{"compound": "LiPt", "space_group": "P-6m2", "method": "BLYP", "(ρλ)_c [10⁻¹⁶ Ω m²]": 39.31}